DFT results

r2SCAN gives GaAl₂Pd₃O₆ (C2/m, monoclinic) an average nearest-neighbor distance around Ga (CN = 6) of 1.966 angstrom and an average nearest-neighbor distance around Al (CN = 6) of 1.898 angstrom.